First-principles data

EuY₃ (Imm2, no. 44) was studied in r2SCAN, where its plasma frequency equals 1.75 eV, its root mean square (RMS) electron velocity on the Fermi surface equals 2.55 ×10⁵ m/s, its product of electrical resistivity ρ and carrier mean free path λ equals 42.5 ×10⁻¹⁶ Ω m², its smallest principal plasma frequency equals 0.56 eV, its largest intraband plasma frequency equals 2.29 eV and its resistivity–mean free path product along the best axis equals 25.5 ×10⁻¹⁶ Ω m².
A (100) slab of LiO₂Sb (P2₁/c, no. 14) was studied in r2SCAN+rVV10, where its surface energy per unit area equals 0.18 J/m2.